- rhombohedral In₆WO₁₂ (R3̄), temperature: 300: DFT-r2SCAN r2SCAN coherence fraction κC/(κP + κC) at 300 K 20 %, 4ph scattering rate Γ_4ph normalised by the total rate for heat-carrying modes at 300 K (BTE with r2SCAN force constants) 7 %